First-principles data

* Sc₄InSiC₂ (space group P6̄m2): r²SCAN shear modulus 65.3 GPa, Young's modulus 160 GPa, Poisson ratio 0.23, density 4.12 g/cm³, hydrostatic bulk modulus 98.7 GPa, universal anisotropy index 0.19